Q: What does r2SCAN+rVV10 give for KZnScTe3 (space group Cmcm)?
A: The mean atomic volume is 30.4 Å^3/atom.

Q: What does r2SCAN give for SrZn2 (space group P6_3/mmc)?
A: The bulk elastic modulus is 41 GPa.

Task: estimate the HSE06+SOC result for p-type carriers in Zr2Ru3Sb2 (space group R3m).
Answer: largest ratio of power factor to scattering time at 300 K with a thermopower of at least 100 μV/K in magnitude 7.1 ×10¹⁰ W/(m K² s)

Q: What does r2SCAN give for Cu11Al9 (space group C2/m)?
A: The Cu 3d orbital occupancy per atom is 9.7, the occupied Cu 3d band center relative to the Fermi level is -3.97 eV, the Al 3p orbital occupancy per atom is 2.5 and the occupied Al 3p band center relative to the Fermi level is -3.95 eV.